DFT results

Task: estimate the r2SCAN+rVV10 result for LiZnAsO4 (R3, no. 146).
Answer: cell volume V (hexagonal axes) 1583 Å³ and number of atoms in the cell 126

Task: estimate the PET-OMAD-S+D3(BJ) (machine-learned potential) result for In4Se3S (Cm, no. 8).
Answer: volume of the unit cell 426.5 Å³ and number of formula units Z 2

Q: What does r2SCAN give for CaIrIn2 (Cmcm, no. 63)?
A: The volume of the conventional unit cell (16 atoms) is 357.9 Å³.

Task: estimate the PBEsol+D3(BJ) result for CaInP (P3m1).
Answer: unit cell volume (3 atoms) 71.80 Å³

Task: estimate the r2SCAN result for MgFe2B6 (Immm, no. 71).
Answer: unit cell volume (18 atoms) 151.9 Å³

Task: estimate the r2SCAN+SOC result for Ti3Zn2Si (P4/mmm, no. 123).
Answer: volume of the unit cell 88.97 Å³, number of formula units Z 1 and volume per atom 14.83 Å³

Q: What does r2SCAN+rVV10 give for CaGaGe (P6_3/mmc, no. 194)?
A: The unit cell volume is 261.5 Å³, the number of atoms in the cell is 12 and the volume per atom is 21.79 Å³.

Task: estimate the AM05 result for Rb3K3Cu2O2 (P-4m2).
Answer: unit cell volume 315.8 Å³ and number of atoms in the cell 10

Task: estimate the r2SCAN+SOC result for Cs2ThPbS4 (P2/m, no. 10).
Answer: volume of the unit cell (8 atoms) 258.3 Å³

Task: estimate the SevenNet-0+D3(BJ) (machine-learned potential) result for C4H12Al2B12Cl12 (P2_1/c, no. 14).
Answer: unit-cell volume 1273 Å³ and number of formula units Z 2

Q: What does GFN1-xTB (tight binding) give for In3Ga2N5 (R3m)?
A: The unit cell volume (hexagonal axes, 30 atoms) is 461.3 Å³.

Q: What does vdW-DF-cx give for NbCo2 (Immm)?
A: The unit cell volume is 75.72 Å³ and the number of formula units Z is 2.

Q: What does r2SCAN give for SrCaNb2O6 (Pmn2_1, no. 31)?
A: The cell volume V is 253.4 Å³ and the number of atoms in the cell is 20.

Task: estimate the r2SCAN result for Sn2SbVO6 (Amm2).
Answer: volume of the conventional unit cell (Z = 2) 337.6 Å³

Task: estimate the LDA result for LuScAuGa (F-43m, no. 216).
Answer: unit cell volume 308.0 Å³ and number of atoms in the cell 16

Task: estimate the r2SCAN result for Fe3TlGe2 (P6/mmm, no. 191) (remark: not the ground state; doubtful).
Answer: volume of the unit cell (6 atoms) 95.91 Å³ and volume per atom 15.99 Å³